Simulation summary

With r2SCAN+U, we obtain for Ba4Nb3O12V in Im-3m, #229 an electron occupation of the 5p subshell per barium atom of 5.9, an occupied Ba 5p band center relative to the Fermi level of -13.58 eV, an electron occupation of the 4d subshell per niobium atom of 2.7, an occupied Nb 4d band center relative to the Fermi level of -5.99 eV, an electron occupation of the 3d subshell per vanadium atom of 3.4 and an occupied V 3d band center relative to the Fermi level of -2.06 eV.

Calculations on ordered Hf0.4Zr0.6C in C2/m, #12 with PBEsol yield a min. optical phonon freq. at Γ (imag. as negative) of 138.3 1/cm.

With PET-OMat-S (machine-learned potential), we obtain for Ag2S3Si in Cmc2_1, #36 a ΔH_f of -0.38 eV atom⁻¹.

With r2SCAN+rVV10, we obtain for C10H9CdNO8 in P-1, #2 a calculated direct gap E_g^dir of 3.15 eV.

Calculations on the point defect Sb(Ge) in BaGeO9Si3 in P-6c2, #188 (at the defect's most favorable μ limit) with r2SCAN with HSE06 band edges yield a defect formation energy of the +1 charge state for E_F at the valence band edge of -3.05 eV, a defect formation energy of the 0 charge state for E_F at the valence band edge of 1.73 eV and a defect formation energy of the -1 charge state for E_F at the valence band edge of 5.91 eV.

With r2SCAN+rVV10, we obtain for Ag2Sb2Sr in P4/nmm, #129 a mean atomic volume of 25.7 Å3/atom.

With PBEsol, we obtain for C4MoSi2Ti5 in P3m1, #156 a min. optical phonon freq. at Γ (imag. as negative) of 92.59 1/cm, a ρ_ab (phonon-limited, 300 K) of 19.87 μΩ-cm, a phonon-limited resistivity along the c axis at room temperature of 36.69 μΩ-cm, a dimensionless electron–phonon coupling λ_el-ph of 0.302 and an average distance an electron travels between collisions at room temperature of 8.843 nm.

Calculations on Fe4PtV in F-43m, #216 with r2SCAN yield a V_zz(V) of 0.00 ×10²¹ V/m², a V_zz(Fe) of -7.03 ×10²¹ V/m², an EFG asymmetry parameter η at the Fe site of 0.00 and a V_zz(Pt) of 0.00 ×10²¹ V/m².